Computed values

gadolinium orthovanadate (GdVO4) (P4/nbm), at 300 kelvin | r2SCAN | third-order force as a percentage of the second-order force for classical thermal displacements 15 | four-phonon percentage of the total scattering rate of heat-carrying phonons 3 | coherence contribution to lattice thermal conductivity in percent 5
Ir3Ge7 (Im-3m), at 600 K | r2SCAN | third-order force as a percentage of the second-order force for classical thermal displacements 23 | four-phonon percentage of the total scattering rate of heat-carrying phonons 6 | coherence contribution to lattice thermal conductivity in percent 10
Ba4GaSbO8 (Cmmm), at 600 K | r2SCAN | third-order force as a percentage of the second-order force for classical thermal displacements 23 | four-phonon percentage of the total scattering rate of heat-carrying phonons 15 | coherence contribution to lattice thermal conductivity in percent 20
merenskyite (palladium ditelluride), at 300 kelvin | r2SCAN+rVV10 | third-order force as a percentage of the second-order force for classical thermal displacements 22 | four-phonon percentage of the total scattering rate of heat-carrying phonons 12 | coherence contribution to lattice thermal conductivity in percent 1
Sc3AlO6 (Cmc21), at 600 kelvin | r2SCAN | third-order force as a percentage of the second-order force for classical thermal displacements 20 | four-phonon percentage of the total scattering rate of heat-carrying phonons 14 | coherence contribution to lattice thermal conductivity in percent 40
MgFeRhO4 (P4122), at 300 K | r2SCAN+U | third-order force as a percentage of the second-order force for classical thermal displacements 16 | four-phonon percentage of the total scattering rate of heat-carrying phonons 3 | coherence contribution to lattice thermal conductivity in percent 1
Dy2SnS5 (Pbam), at 600 kelvin | r2SCAN | third-order force as a percentage of the second-order force for classical thermal displacements 23 | four-phonon percentage of the total scattering rate of heat-carrying phonons 9 | coherence contribution to lattice thermal conductivity in percent 14
fluorite-type platinum dialuminide, at 300 kelvin | r2SCAN | third-order force as a percentage of the second-order force for classical thermal displacements 21 | four-phonon percentage of the total scattering rate of heat-carrying phonons 16 | coherence contribution to lattice thermal conductivity in percent 1
tritin tetraoxide (Sn3O4) (P42/mbc), at 300 kelvin | r2SCAN | third-order force as a percentage of the second-order force for classical thermal displacements 17 | four-phonon percentage of the total scattering rate of heat-carrying phonons 8 | coherence contribution to lattice thermal conductivity in percent 5
ZnPd2PtO6 (Cmmm), at 600 kelvin | r2SCAN | third-order force as a percentage of the second-order force for classical thermal displacements 18 | four-phonon percentage of the total scattering rate of heat-carrying phonons 17 | coherence contribution to lattice thermal conductivity in percent 5
SrWN3 (P1), at 300 kelvin | r2SCAN | third-order force as a percentage of the second-order force for classical thermal displacements 14 | four-phonon percentage of the total scattering rate of heat-carrying phonons 8 | coherence contribution to lattice thermal conductivity in percent 2
InAsSe (Pnma), at 300 kelvin | r2SCAN+rVV10 | third-order force as a percentage of the second-order force for classical thermal displacements 18 | four-phonon percentage of the total scattering rate of heat-carrying phonons 10 | coherence contribution to lattice thermal conductivity in percent 2
La3MoO6 (R-3), at 600 K | r2SCAN+U | third-order force as a percentage of the second-order force for classical thermal displacements 22 | four-phonon percentage of the total scattering rate of heat-carrying phonons 6 | coherence contribution to lattice thermal conductivity in percent 15
Cd2ZnTe3 (Cc), at 300 kelvin | r2SCAN+rVV10 | third-order force as a percentage of the second-order force for classical thermal displacements 23 | four-phonon percentage of the total scattering rate of heat-carrying phonons 22 | coherence contribution to lattice thermal conductivity in percent 3
defect chalcopyrite CdAl2Se4 (I-4), at 600 K | r2SCAN+rVV10 | third-order force as a percentage of the second-order force for classical thermal displacements 25 | four-phonon percentage of the total scattering rate of heat-carrying phonons 16 | coherence contribution to lattice thermal conductivity in percent 5
BaGa2Se2S2 (Cccm), at 300 K | r2SCAN+rVV10 | third-order force as a percentage of the second-order force for classical thermal displacements 19 | four-phonon percentage of the total scattering rate of heat-carrying phonons 8 | coherence contribution to lattice thermal conductivity in percent 4